First-principles data

With the study of a defect (r²SCAN+rVV10, against HSE06's band edges), we obtain for interstitial H in InGa2AlAs4 [I-42m] a defect formation energy for a midgap Fermi level, minimized over the allowed atomic chemical potentials of 1.98 eV.

Calculations on monoclinic copper diphosphide (CuP2) [#15] with r2SCAN yield a Drude plasma frequency of 4.48 eV, an rms band velocity at the Fermi level of 5.87 ×10⁵ m/s, a ρλ of 15.3 ×10⁻¹⁶ Ω m², a ħω_p,min of 2.91 eV, a ħω_p (max) of 5.54 eV and an electrical resistivity times electron mean free path (ρ·λ) for transport along the best axis of 10.3 ×10⁻¹⁶ Ω m².

Calculations on orthorhombic Y4CS3 [#65] with r2SCAN yield a ρλ product along the least favorable axis of 25.7 ×10⁻¹⁶ Ω m².

With r2SCAN, we obtain for tetragonal Ca2RhN2 [#139] a lightness (L*) of 73, a CIE 1976 a* coordinate of -5, a b* value of -1 and a C*_ab of 5.

With r2SCAN, we obtain for orthorhombic gadolinium manganite (GdMnO3) [#62] a heat of formation of -2.98 eV atom⁻¹.

With r²SCAN+rVV10, we obtain for monoclinic Cu2CdIn2Se5 [#8] (remark: without LO-TO splitting) a maximum zone-center phonon frequency (no LO-TO splitting) of 230 1/cm.

With r2SCAN, we obtain for the (001) surface of YGe [Pnma] (ending in Y over Ge) an E_surf of 1.07 J m-2.

With r²SCAN with HSE06 band edges, we obtain for Cr(Sn) in tetragonal BeZnSn2As4 [#82] (Wyckoff position 2d (0, 0.5, 0.75), growth conditions most favorable for the defect) a formation energy (E_F = E_g/2) of 1.16 eV.

Calculations on monoclinic La5Pd5Pt2 [#12] with r2SCAN yield an optical reflectivity R at 450 nm of 44 %, an optical reflectivity R at 550 nm of 44 %, an optical reflectivity R at 633 nm of 49 % and an optical reflectivity R at 650 nm of 50 %.

Calculations on monoclinic Li4Ni3Cr3Te2O16 [#8] with r²SCAN+U yield a volume of 10.1 Å3/atom.

With r2SCAN, we obtain for tetragonal CaLa5S8 [#82] a bulk elastic modulus of 72 GPa.

With r2SCAN, we obtain for triclinic Pd13B2 [#2] a shortest Pd–B bond length of 2.02 Å and a distance between nearest palladium atoms of 2.75 Å.